Simulation summary

Fe2CoIr6 (P-31m)
functional: PBEsol
density of states N(E) averaged over approximately E$_{F}$ ± 0.4 eV: 1.080 states/eV per atom
spin polarisation in the vicinity of the Fermi level: -4.21 %
isotropic shear modulus μ (Hill approximation): 193.6 GPa
Hill-averaged Young's modulus: 481.2 GPa
max. Γ phonon freq. (computed cell): 289.7 1/cm
max. atomic spin moment m$_{s}$: 2.466 Bohr magnetons

SrPdZn$_{2}$ (R3m)
functional: r2SCAN
C11: 115 GPa
C12: 63.4 GPa
C13: 21.1 GPa
C33: 77.8 GPa
C44: 11.9 GPa
C14: 1.3 GPa

ScZrNi$_{2}$ (Fm-3m), keeping the ScZrRu$_{2}$ lattice
functional: r2SCAN
density of states N(E) averaged over approximately E$_{F}$ ± 0.2 eV: 0.856 states/eV per atom
⟨v$_{F}$⟩: 4.118 10⁵ m/s
max. atomic spin moment m$_{s}$: 0.000 Bohr magnetons
Drude plasma energy ħω_p averaged over directions: 5.346 eV
mean ρ$_{0}$ × λ over crystal directions: 7.886 10⁻¹⁶ Ω m²

Ti$_{2}$AlC (R3m)
functional: r2SCAN
dω_max/dP: 4.2 cm-1/GPa
Grüneisen parameter γ$_{i}$ of the highest-wavenumber mode: 0.93
minimum mode Grüneisen parameter γ$_{min}$ (ω ≥ 50 cm-1): 0.85
K: 145 GPa
lab value: Ti2AlC (MAX phase, P63/mmc): bulk modulus = 144 GPa